Calculated properties

With r²SCAN, we obtain for CaRhCuSi₂ (I4̄m2) an imaginary part of the dielectric constant due to interband transitions at 3 eV of 7.8 and an imaginary part of the dielectric constant due to interband transitions at 5 eV of 6.5.

With r²SCAN+rVV10, we obtain for RbK2IBr4 (C2/c) a calculated band gap E_g of 1.71 eV.

With r²SCAN, we obtain for Ag₂ZnTiSe₄ (I4̄2m) a magnetic moment of 0.00 Bohr magnetons per atom.

Calculations on Ag₄HgGe₂S₇ (Cc) with HSE yield a calculated minimum vertical band gap of 1.732 eV.